Simulation summary

* Ga12Ni6Sr [R-3m]: r²SCAN occupation n_3d per Ni atom 8.9, occupied Ni 3d band center relative to the Fermi level -2.37 eV, occupation n_4s per Ga atom 1.1, occupied Ga 4s band center relative to the Fermi level -6.78 eV, occupation n_4p per Ga atom 2.2, occupied Ga 4p band center relative to the Fermi level -4.06 eV
* hexagonal zinc metatitanate: r²SCAN rms vibrational amplitude of zinc along a single axis at T = 298 K 0.081 Å, rms vibrational amplitude of titanium along a single axis at T = 298 K 0.067 Å, rms vibrational amplitude of oxygen along a single axis at T = 298 K 0.076 Å
* 2H-CuScO2 [P63/mmc], (10-10) surface, ending in CuO2 over 2 Sc: r²SCAN calculated electronic band gap of the surface 2.38 eV
* ordered In0.5Al0.5Sb [Pna21]: r2SCAN+rVV10 lowest optical phonon frequency at Γ 37 cm⁻¹, top of the phonon spectrum at Γ with the LO–TO correction applied 320 cm⁻¹, 1/ε∞ − 1/ε_0 0.0110